Calculated properties

| compound | space group | method | result |
|---|---|---|---|
| SrCaTi2N4 | P4mm, tetragonal | PET-OMAD-S (machine-learned potential) | unit cell volume (8 atoms) 109.5 Å³; volume per atom 13.69 Å³ |
| Nb6WAl | Cmmm, orthorhombic | AM05 | conventional cell volume 270.8 Å³; number of formula units Z 2; volume per atom 16.92 Å³ |
| Cr3Si2O8 | Cmce | HSE06 hybrid DFT | unit cell volume (Z = 4) 513.8 Å³; volume per atom 9.880 Å³ |
| beta-Mg2P2O7 | - | MACE-MPA-0 (machine-learned potential) | unit-cell volume (Z = 2) 242.0 Å³ |
| MgScLuO4 | I4mm, tetragonal | DFT (PBEsol) | cell volume V (14 atoms) 154.1 Å³ |
| Na2LaYS4 | P2/m, monoclinic | vdW-DF2 | cell volume (8 atoms) 202.4 Å³; volume per atom 25.30 Å³ |
| YCm5N6 | C2/m, monoclinic | r2SCAN meta-GGA | conventional cell volume 378.0 Å³; number of atoms in the cell 24; volume per atom 15.75 Å³ |
| trigonal Se | - | MACE-MPA-0 (machine-learned potential) | unit cell volume (3 atoms) 96.46 Å³ |
| U4PdPt3Au16 | P-43m | SevenNet-0 (machine-learned potential) | unit cell volume (Z = 1) 476.8 Å³ |
| MgV5O10 | P1, triclinic | r2SCAN+U | volume of the unit cell 176.0 Å³; number of formula units Z 1 |
| NbTaV2O8 | Pmmm, orthorhombic | MACE-MPA-0 (machine-learned potential) | unit cell volume (12 atoms) 138.9 Å³ |
| Hf3NbSi8 | C222, orthorhombic | PET-OMat-S (machine-learned potential) | cell volume V 379.7 Å³; number of formula units Z 2; volume per atom 15.82 Å³ |